Computed values

compound & space group & theory & conventional cell volume (12 atoms) [Å³] \\
\hline
fluorite-type ScH2 & Fm-3m & DFT (PBE) & 108.8 \\